DFT results

At the r2SCAN+U level, Co3O5F (P2/m) shows a bulk resistivity times mean free path along the axis where the product is largest of 68.5 ×10⁻¹⁶ Ω m² and a transport spin polarization of -100 %.
According to r2SCAN meta-GGA, scandium manganese germanide (Sc3Mn4Ge4) (Immm, #71) has a bulk resistivity times mean free path along the axis where the product is largest of 36.2 ×10⁻¹⁶ Ω m².
According to r2SCAN meta-GGA, lanthanum ruthenium carbide (La3RuC4) (C2/m, #12) has a bulk resistivity times mean free path along the axis where the product is largest of 38.2 ×10⁻¹⁶ Ω m².
According to r2SCAN meta-GGA, zirconium niobium silicide (ZrNbSi) (P4/nmm, #129) has a bulk resistivity times mean free path along the axis where the product is largest of 25.9 ×10⁻¹⁶ Ω m².
According to r2SCAN meta-GGA, BaSc2Pt9 (R-3m) has a bulk resistivity times mean free path along the axis where the product is largest of 24.8 ×10⁻¹⁶ Ω m².
At the r2SCAN meta-GGA level, La8CoRh2Ir intermetallic (P2/m, #10) shows a bulk resistivity times mean free path along the axis where the product is largest of 27.1 ×10⁻¹⁶ Ω m².
According to r2SCAN meta-GGA, lanthanum cobalt gold carbide (La2CoAuC) (P4/mmm, #123) has a bulk resistivity times mean free path along the axis where the product is largest of 26.6 ×10⁻¹⁶ Ω m².
At the r2SCAN meta-GGA level, ordered Ca2Mg0.5Zn0.5 (P4/mmm, #123) shows a bulk resistivity times mean free path along the axis where the product is largest of 15.5 ×10⁻¹⁶ Ω m².
According to r2SCAN meta-GGA, calcium zinc germanide (Ca3Zn4Ge4) (Immm, #71) has a bulk resistivity times mean free path along the axis where the product is largest of 152 ×10⁻¹⁶ Ω m².
At the r2SCAN meta-GGA level, YSc2Pt (Cmcm) shows a bulk resistivity times mean free path along the axis where the product is largest of 26.7 ×10⁻¹⁶ Ω m².
At the r2SCAN meta-GGA level, BaNiRhAs2 (I-4m2) shows a bulk resistivity times mean free path along the axis where the product is largest of 27.4 ×10⁻¹⁶ Ω m².
According to r2SCAN meta-GGA, Ti6Ir5Zn intermetallic (C2/m, #12) has a bulk resistivity times mean free path along the axis where the product is largest of 38.8 ×10⁻¹⁶ Ω m².
According to r2SCAN meta-GGA, PaCoAu (Cmcm) has a bulk resistivity times mean free path along the axis where the product is largest of 53.3 ×10⁻¹⁶ Ω m².
At the r2SCAN meta-GGA level, BaAg2Si2 (P4/nmm) shows a bulk resistivity times mean free path along the axis where the product is largest of 27.0 ×10⁻¹⁶ Ω m².
According to r2SCAN meta-GGA, calcium palladium antimonide (Ca2Pd4Sb3) (Cmce, #64) has a bulk resistivity times mean free path along the axis where the product is largest of 30.2 ×10⁻¹⁶ Ω m².
According to r2SCAN meta-GGA, chromium cobalt arsenide (CrCoAs) (P-62m, #189) has a bulk resistivity times mean free path along the axis where the product is largest of 47.7 ×10⁻¹⁶ Ω m² and a transport spin polarization of 48 %.
According to r2SCAN meta-GGA, CsRb3Na8 intermetallic (P3m1, #156) has a bulk resistivity times mean free path along the axis where the product is largest of 36.5 ×10⁻¹⁶ Ω m².
At the r2SCAN meta-GGA level, Ba3LaHf2O9 (P-3m1) shows a bulk resistivity times mean free path along the axis where the product is largest of 56.3 ×10⁻¹⁶ Ω m² and a transport spin polarization of -100 %.
At the r2SCAN meta-GGA level, Cr2VTe4 (Cm) shows a bulk resistivity times mean free path along the axis where the product is largest of 78.0 ×10⁻¹⁶ Ω m² and a transport spin polarization of 93 %.
At the r2SCAN meta-GGA level, Sc6Cu2Ga intermetallic (Immm, #71) shows a bulk resistivity times mean free path along the axis where the product is largest of 38.9 ×10⁻¹⁶ Ω m² and a transport spin polarization of -4 %.
According to r2SCAN meta-GGA, TiNbAu6 intermetallic (C2/m, #12) has a bulk resistivity times mean free path along the axis where the product is largest of 20.7 ×10⁻¹⁶ Ω m².
At the r2SCAN meta-GGA level, ScHfCu10 (Pmmm) shows a bulk resistivity times mean free path along the axis where the product is largest of 12.5 ×10⁻¹⁶ Ω m².
At the r2SCAN meta-GGA level, vanadium manganese carbide (V2Mn21C6) (P1, #1) shows a bulk resistivity times mean free path along the axis where the product is largest of 66.6 ×10⁻¹⁶ Ω m² and a transport spin polarization of -11 %.
According to r2SCAN meta-GGA, cobalt palladium selenide (CoPd2Se4) (C2/m, #12) has a bulk resistivity times mean free path along the axis where the product is largest of 21.6 ×10⁻¹⁶ Ω m² and a transport spin polarization of 24 %.